ScZr₃N (#221); r²SCAN; wavelength of the reflectance dip: 540 nm; R_min at the reflectivity dip: 43 %